CaPb2(BO3)2 in C2/m | r2SCAN+SOC | spin splitting of the valence band: 0.00 meV | valence-band spin-splitting strength αv: 0.00 eV Å | spin splitting of the conduction band: 0.00 meV | conduction-band spin-splitting constant α: 0.00 eV Å
BaZn(TeO3)Cl2 in Pnma | r2SCAN+SOC | spin splitting of the valence band: 0.00 meV | valence-band spin-splitting strength αv: 0.00 eV Å | spin splitting of the conduction band: 0.00 meV | conduction-band spin-splitting constant α: 0.00 eV Å
C3H9NO3S in P212121 | r2SCAN+SOC | spin splitting of the valence band: 0.00 meV | spin splitting of the conduction band: 0.00 meV
Ag5IO6 in R-3c | r2SCAN+SOC | spin splitting of the valence band: 0.00 meV | valence-band spin-splitting strength αv: 0.00 eV Å | spin splitting of the conduction band: 0.00 meV | conduction-band spin-splitting constant α: 0.00 eV Å
Y3GaSe6 in Cmc21 | r2SCAN+SOC | spin splitting of the valence band: 0.00 meV | spin splitting of the conduction band: 0.00 meV
Tl3AgTe2 in P21/c | r2SCAN+SOC | spin splitting of the valence band: 0.00 meV | valence-band spin-splitting strength αv: 0.00 eV Å | spin splitting of the conduction band: 0.00 meV | conduction-band spin-splitting constant α: 0.00 eV Å
BaCuScSeS2 in Cmcm | r2SCAN+SOC | spin splitting of the valence band: 0.00 meV | valence-band spin-splitting strength αv: 0.00 eV Å | spin splitting of the conduction band: 0.00 meV | conduction-band spin-splitting constant α: 0.00 eV Å
Sr3Ta2O8 in R-3m | r2SCAN+SOC | spin splitting of the valence band: 0.00 meV | valence-band spin-splitting strength αv: 0.00 eV Å | spin splitting of the conduction band: 0.00 meV | conduction-band spin-splitting constant α: 0.00 eV Å
Y2AlF9 in P-3m1 | r2SCAN+SOC | spin splitting of the valence band: 0.00 meV | valence-band spin-splitting strength αv: 0.00 eV Å | spin splitting of the conduction band: 0.00 meV | conduction-band spin-splitting constant α: 0.00 eV Å
Sn3GeSe4 in Pm | r2SCAN+SOC | spin splitting of the valence band: 2 meV | spin splitting of the conduction band: 38 meV
Ba2CdUO6 in C2/m | r2SCAN+SOC | spin splitting of the valence band: 0.00 meV | valence-band spin-splitting strength αv: 0.00 eV Å | spin splitting of the conduction band: 0.00 meV | conduction-band spin-splitting constant α: 0.00 eV Å
HfGeTe4 in Cmc21 | r2SCAN+SOC | spin splitting of the valence band: 6 meV | valence-band spin-splitting strength αv: 0.28 eV Å | spin splitting of the conduction band: 4 meV
LuYO3 in Pnma | r2SCAN+SOC | spin splitting of the valence band: 0.00 meV | valence-band spin-splitting strength αv: 0.00 eV Å | spin splitting of the conduction band: 0.00 meV | conduction-band spin-splitting constant α: 0.00 eV Å
KAlP2S7 in C2 | r2SCAN+SOC | spin splitting of the valence band: 4 meV | spin splitting of the conduction band: 0.00 meV
Li2SrTiS4 in I-42m | r2SCAN+SOC | spin splitting of the valence band: 0.00 meV | valence-band spin-splitting strength αv: 0.05 eV Å | spin splitting of the conduction band: 0.00 meV
TlBS3 in Cc | r2SCAN+SOC | spin splitting of the valence band: 0.00 meV | spin splitting of the conduction band: 40 meV
C19H18ClNO in P-1 | r2SCAN+SOC | spin splitting of the valence band: 0.00 meV | valence-band spin-splitting strength αv: 0.00 eV Å | spin splitting of the conduction band: 0.00 meV | conduction-band spin-splitting constant α: 0.00 eV Å
Na2InGaTe4 in I-4 | r2SCAN+SOC | spin splitting of the valence band: 14 meV | valence-band spin-splitting strength αv: 0.28 eV Å | spin splitting of the conduction band: 0.00 meV
LaAlH6 in R-3m | r2SCAN+SOC | spin splitting of the valence band: 0.00 meV | valence-band spin-splitting strength αv: 0.00 eV Å | spin splitting of the conduction band: 0.00 meV | conduction-band spin-splitting constant α: 0.00 eV Å
C12H18N2S4 in P21/c | r2SCAN+SOC | spin splitting of the valence band: 0.00 meV | valence-band spin-splitting strength αv: 0.00 eV Å | spin splitting of the conduction band: 0.00 meV | conduction-band spin-splitting constant α: 0.00 eV Å
BeMoN2 in P63mc | r2SCAN+SOC | spin splitting of the valence band: 0.00 meV | valence-band spin-splitting strength αv: 0.10 eV Å | spin splitting of the conduction band: 27 meV
KMgP in P4/nmm | r2SCAN+SOC | spin splitting of the valence band: 0.00 meV | valence-band spin-splitting strength αv: 0.00 eV Å | spin splitting of the conduction band: 0.00 meV | conduction-band spin-splitting constant α: 0.00 eV Å
SrZnO2 in R-3m | r2SCAN+SOC | spin splitting of the valence band: 0.00 meV | valence-band spin-splitting strength αv: 0.00 eV Å | spin splitting of the conduction band: 0.00 meV | conduction-band spin-splitting constant α: 0.00 eV Å
MgCrO4 in C2/m | r2SCAN+SOC | spin splitting of the valence band: 0.00 meV | valence-band spin-splitting strength αv: 0.00 eV Å | spin splitting of the conduction band: 0.00 meV | conduction-band spin-splitting constant α: 0.00 eV Å